{"compound": "zircon-type PrVO4", "method": "Boltzmann equation in r2SCAN", "off-diagonal share of the lattice thermal conductivity at room temperature from r2SCAN Boltzmann transport [%]": 3.12, "highest-to-lowest directional ratio of lattice thermal conductivity κl at room temperature obtained by solving the BTE with r2SCAN force constants": 1.34, "lowest principal lattice thermal conductivity at room temperature from the phonon Boltzmann equation with r2SCAN force constants [W/mK]": 8.35, "⟨Γ/ω⟩ (phonon BTE, r2SCAN, 300 K) [%]": 1.87, "κl,avg (300 K, phonon BTE, r2SCAN) [W/mK]": 9.29, "mean phonon thermal conductivity κph at room temperature and 20 nm grain size calculated with the r2SCAN functional [W/mK]": 3.62}
{"compound": "cubic AlAs(110) on top of cubic AlP(110)", "method": "DFT-HSE06", "remark": "this method missed its lab check", "CBO (AlAs relative to AlP) [eV]": 0.41}
{"compound": "orthorhombic ZnSnN2", "space_group": "#33", "system": "wavelength: 589", "method": "HSE06 with independent particles", "ε∞ (HSE06-IPA)": 5.67}
{"compound": "tetragonal SnO2(110) with a hexagonal NbN(10-10) overlayer", "method": "r2SCAN+rVV10", "shortest interatomic distance across the interface [Å]": 2.07, "dipole-induced potential shift at the interface [eV]": -0.98}
{"compound": "hexagonal Nb2AlC(0001) with a cubic YH2(111) overlayer", "method": "r2SCAN+rVV10", "work of separation (WoS) [J/m^2]": 2.49, "shortest interatomic distance across the interface [Å]": 1.99, "V_CPD [eV]": -1.82}
{"compound": "YSi3N5", "space_group": "#19", "system": "magnesium on the yttrium site", "method": "r2SCAN with HSE06 band edges", "remark": "further charges may be stable", "acceptor ionization energy (0/-) [eV]": 1.27, "(0/-) acceptor level below the conduction band [eV]": 3.87}
{"compound": "spinel Y2CdSe4", "method": "r2SCAN+rVV10", "enthalpy of formation [eV per atom]": -1.8}
{"compound": "hexagonal Na3As(10-10) with an orthorhombic Nb2C(100) overlayer", "method": "r2SCAN+rVV10", "shortest interatomic distance across the interface [Å]": 2.38, "dipole-induced potential shift at the interface [eV]": 2.26}